Simulation summary

δ′-SrSiO3 (space group P21/c)
functional: DFT-r2SCAN
energy separation ΔE to the next valence band: 0.00 eV

La4PtAg2In (space group R-3m)
functional: DFT-r2SCAN
Drude plasma energy ħΩ_p: 3.44 eV
Fermi velocity vF (rms): 4.32 ×10⁵ m/s
bulk resistivity × electron mean free path: 19.0 ×10⁻¹⁶ Ω m²
minimum plasma frequency: 3.13 eV
maximum plasma frequency: 3.58 eV
resistivity scaling figure of merit ρλ for the best axis: 17.4 ×10⁻¹⁶ Ω m²

P213 RhSi(110) on P42/mnm SnO2(110), fit 4
functional: r²SCAN+rVV10 with HSE06 band edges
remark: this method failed a lab check: a barrier's change between two metals on one substrate
electron injection barrier: -0.105 eV
hole injection barrier: 2.96 eV

MnIn2F6 (space group P-1)
functional: r²SCAN+U shifted to the HSE06 gap
refractive index in the long-wavelength limit: 1.74
electronic dielectric constant: 3.02
n at 589 nm: 1.78
long-wavelength Δn: 0.166
birefringence (λ = 589 nm): 0.214
Abbe number: 21

CrFe2AuN (space group P4/mmm)
functional: PBEsol+SOC
magnetization M: 1.2 μ_B/atom

CsRbSiOSeS (space group C2/m)
functional: r²SCAN+rVV10
CBM effective mass: 0.38 mₑ

In2AlPSb2 (space group Cm), at 2 GPa
functional: DFT-r2SCAN
computed minimum direct band gap: 0.826 eV

Rb3BiPa2O9 (space group P-3m1)
functional: DFT-HSE06
computed Eg^dir: 3.34 eV
computed Eg (with SOC): 2.74 eV
computed minimum vertical band gap in the presence of SOC: 3.08 eV

In2PbC (space group P63/mmc)
functional: PET-OMAD-S (machine-learned potential)
Voigt–Reuss–Hill shear modulus: 25.57 GPa
E_VRH: 67.49 GPa
elastic modulus C11: 127.3 GPa
elastic modulus C12: 46.12 GPa
elastic modulus C13: 32.14 GPa
elastic modulus C33: 95.61 GPa

C12H9ClMnN8 (space group P-1)
functional: r²SCAN+rVV10
[10−1] hole mass: 18 mₑ

CsHg(NO3)Cl2 (space group P6_3/mmc)
functional: DFT-r2SCAN
bulk modulus B0: 15 GPa

RbPt2Te3 (space group R-3m)
functional: r²SCAN+rVV10
in-plane (ab) hole effective mass: 0.63 mₑ
hole eff. mass (c direction): 0.70 mₑ